Crystal & Symmetry & Case & Method & Result \\
\hline
Sc2AsTe & R-3m, No. 166 & wavelength: 633, thickness: 10 & r2SCAN, from the optical spectrum & Drude plasma frequency 3.73 eV \\
ThLi2Rb2O4 & C2/m, No. 12 & - & r2SCAN+D3(BJ)-ATM & computed E_g 4.40 eV \\